First-principles data

With r2SCAN meta-GGA, we obtain for rhombohedral CaNi$_2$Pt [R$\bar{3}$m] a N_3d(E$_F$) of Ca in states/(eV·Ca atom) of 0.14, a N_3d(E$_F$) of Ni in states/(eV·Ni atom) of 0.73 and a N_5d(E$_F$) of Pt in states/(eV·Pt atom) of 0.31.

Calculations on CuInGa5 [P4/mmm] with r2SCAN meta-GGA yield a N_3d(E$_F$) of Cu in states/(eV·Cu atom) of 0.11, a N_5s(E$_F$) of In in states/(eV·In atom) of 0.11, a N_5p(E$_F$) of In in states/(eV·In atom) of 0.25, a N_4s(E$_F$) of Ga in states/(eV·Ga atom) of 0.11 and a N_4p(E$_F$) of Ga in states/(eV·Ga atom) of 0.32.

Calculations on orthorhombic Pt$_3$Bi$_2$ [Ibam] with r2SCAN meta-GGA yield a N_5d(E$_F$) of Pt in states/(eV·Pt atom) of 0.26, a N_6s(E$_F$) of Bi in states/(eV·Bi atom) of 0.034 and a N_6p(E$_F$) of Bi in states/(eV·Bi atom) of 0.29.

Calculations on PdAuAl2 [P4/mmm] with r2SCAN meta-GGA yield a N_4d(E$_F$) of Pd in states/(eV·Pd atom) of 0.12, a N_5d(E$_F$) of Au in states/(eV·Au atom) of 0.060 and a N_3p(E$_F$) of Al in states/(eV·Al atom) of 0.21.